Calculated properties

Within r2SCAN, orthorhombic MgRuSn (No. 43) is found to have a volume of the conventional unit cell (24 atoms) of 407.8 Å³ and a volume per atom of 16.99 Å³.
monoclinic PtPd2NiSi3Ge (No. 6) was studied in PBEsol, where its unit-cell volume (8 atoms) equals 114.3 Å³.
tetragonal Ba2TiZrO6 (No. 123) was studied in SevenNet-0 (machine-learned potential), where its unit-cell volume (10 atoms) equals 142.5 Å³ and its volume per atom equals 14.25 Å³.
tetragonal AgCuTlInS4 (No. 82) was studied in LDA, where its cell volume V equals 356.2 Å³ and its number of atoms in the cell equals 16.
trigonal Hg3SiO2F6 (No. 164) was studied in r2SCAN+D4, where its cell volume V (Z = 1) equals 194.2 Å³.
Within r2SCAN+U, orthorhombic KMnF3 (No. 62) is found to have a volume of the conventional unit cell of 291.8 Å³ and a number of formula units Z of 4.
tetragonal YPd2Pb2 (No. 139) was studied in LAK (remark: doubtful: it relaxed to a cell whose proportions differ from the given one's by over 8%), where its unit cell volume equals 253.2 Å³ and its number of formula units Z equals 2.
ZnCdSe2 (R3m) was studied in Stillinger-Weber (force field), where its volume of the unit cell (hexagonal axes) equals 300.9 Å³ and its number of atoms in the cell equals 12.
tetragonal Cs2CdH4 (No. 139) was studied in TPSS, where its unit cell volume equals 290.0 Å³, its number of atoms in the cell equals 14 and its volume per atom equals 20.71 Å³.
CaAl2C2 (P-3m1) was studied in r2SCAN, where its cell volume V equals 64.89 Å³ and its number of formula units Z equals 1.
Within HSE06, triclinic WNbZrSnS8 (No. 2) is found to have a volume of the conventional unit cell of 268.5 Å³ and a number of atoms in the cell of 12.
La2RhIn8 (P4/mmm) was studied in r2SCAN, where its unit cell volume equals 277.8 Å³ and its number of atoms in the cell equals 11.
Within PBEsol, tetragonal Pb2BiNbO6 (No. 123) is found to have a volume of the unit cell (10 atoms) of 149.6 Å³.
orthorhombic Cr2Se2IBr (No. 40) was studied in r2SCAN+rVV10, where its unit cell volume equals 589.7 Å³ and its number of formula units Z equals 4.
Within r2SCAN, cubic Co2HfGe (No. 225) is found to have a unit cell volume (Z = 4) of 215.7 Å³.
Within PBEsol, Ti4W (I4/m) is found to have a cell volume of 163.4 Å³, a number of atoms in the cell of 10 and a volume per atom of 16.34 Å³.
Within r2SCAN, cubic CuZn4S4F (No. 198) is found to have a unit cell volume of 755.2 Å³, a number of formula units Z of 4 and a volume per atom of 18.88 Å³.
monoclinic K3Mo10O30 (No. 12) was studied in HSE06+D3, where its unit cell volume (86 atoms) equals 1181 Å³.
Within MACE-MPA-0 (machine-learned potential), tetragonal MnPdCo2 (No. 99) is found to have a unit-cell volume of 102.6 Å³, a number of formula units Z of 2 and a volume per atom of 12.83 Å³.
tetragonal Hg2GeSiBi4 (No. 82) was studied in PBEsol, where its unit cell volume equals 542.2 Å³ and its number of formula units Z equals 2.
Within r2SCAN, Rb2CuCl4 (Cmce) is found to have a cell volume (28 atoms) of 800.5 Å³.
Within PBEsol, Ta3Ga4 (Immm) is found to have a volume of the conventional unit cell (14 atoms) of 222.1 Å³ and a volume per atom of 15.86 Å³.
trigonal SnGe3 (No. 156) was studied in PBEsol, where its unit-cell volume (4 atoms) equals 102.7 Å³.
Co3Al (Fm-3m) was studied in EAM (force field), where its unit cell volume equals 192.7 Å³ and its number of formula units Z equals 4.